Calculations on the Rh2Ge/InP(001) metal-semiconductor junction with r²SCAN yield a specific interface energy γi of 0.15 J m-2. Calculations on the ScSi/Si(001) metal-semiconductor junction, with Bi segregated at the interface with r²SCAN yield a specific interface energy γi of 1.20 J m-2. Calculations on the MoSi2/Si(110) metal-semiconductor junction, with Ba segregated at the interface with r²SCAN yield a specific interface energy γi of 1.48 J m-2. Calculations on NbZn3 on 6H-SiC(000-1) with r²SCAN yield a specific interface energy γi of 1.69 J m-2. Calculations on Cr on GaSb(001) with r²SCAN yield a specific interface energy γi of 1.57 J m-2. Calculations on TiC on 3C-SiC(110) with r²SCAN yield a specific interface energy γi of 1.83 J m-2. With r²SCAN, we obtain for the LuSi/Si(001) metal-semiconductor junction a specific interface energy γi of 1.15 J m-2. Calculations on the La/AlP(110) metal-semiconductor junction with r²SCAN yield a specific interface energy γi of -2.48 J m-2.